formula	symmetry	functional	result
AgCu2SbS4	I-42m	DFT-r2SCAN	rms thermal displacement of Ag atoms parallel to c at 298 K 0.156 Å; rms displacement of Ag perpendicular to c at 298 K 0.167 Å; rms thermal displacement of Cu atoms parallel to c at 298 K 0.147 Å; rms displacement of Cu perpendicular to c at 298 K 0.142 Å; rms thermal displacement of Sb atoms parallel to c at 298 K 0.093 Å; rms displacement of Sb perpendicular to c at 298 K 0.099 Å
SrCa₂Te₃	Immm	r2SCAN+rVV10	u_rms(Te) along a at 298 K 0.102 Å; root mean square displacement (RMSD) of Te along the crystallographic b axis at 298 K 0.103 Å; rms thermal displacement of Te atoms parallel to c at 298 K 0.102 Å
NiP₂O₆	C2/c	r2SCAN+U	u_rms(Ni) along a at 298 K 0.074 Å; root mean square displacement (RMSD) of Ni along the crystallographic b axis at 298 K 0.071 Å; rms thermal displacement of Ni atoms parallel to c at 298 K 0.073 Å; u_rms(P) along a at 298 K 0.071 Å; root mean square displacement (RMSD) of P along the crystallographic b axis at 298 K 0.068 Å; rms thermal displacement of P atoms parallel to c at 298 K 0.074 Å
BaAl₂S₄	I422	r2SCAN+rVV10	rms thermal displacement of Ba atoms parallel to c at 298 K 0.134 Å; rms displacement of Ba perpendicular to c at 298 K 0.101 Å; rms thermal displacement of Al atoms parallel to c at 298 K 0.083 Å; rms displacement of Al perpendicular to c at 298 K 0.110 Å; rms thermal displacement of S atoms parallel to c at 298 K 0.098 Å; rms displacement of S perpendicular to c at 298 K 0.113 Å
Y₃Co₂Ge₃	Cmcm	DFT-r2SCAN	u_rms(Ge) along a at 298 K 0.069 Å; root mean square displacement (RMSD) of Ge along the crystallographic b axis at 298 K 0.083 Å; rms thermal displacement of Ge atoms parallel to c at 298 K 0.076 Å
NZP-type CaHf₄(PO₄)₆	-	DFT-r2SCAN	rms thermal displacement of O atoms parallel to c at 298 K 0.118 Å; rms displacement of O perpendicular to c at 298 K 0.115 Å
LaPdGe₂	Cmcm	DFT-r2SCAN	u_rms(La) along a at 298 K 0.082 Å; root mean square displacement (RMSD) of La along the crystallographic b axis at 298 K 0.085 Å; rms thermal displacement of La atoms parallel to c at 298 K 0.085 Å; u_rms(Pd) along a at 298 K 0.094 Å; root mean square displacement (RMSD) of Pd along the crystallographic b axis at 298 K 0.085 Å; rms thermal displacement of Pd atoms parallel to c at 298 K 0.090 Å
LaNiF5	C2/c	r2SCAN+U	u_rms(La) along a at 298 K 0.080 Å; root mean square displacement (RMSD) of La along the crystallographic b axis at 298 K 0.088 Å; rms thermal displacement of La atoms parallel to c at 298 K 0.085 Å; u_rms(Ni) along a at 298 K 0.083 Å; root mean square displacement (RMSD) of Ni along the crystallographic b axis at 298 K 0.083 Å; rms thermal displacement of Ni atoms parallel to c at 298 K 0.089 Å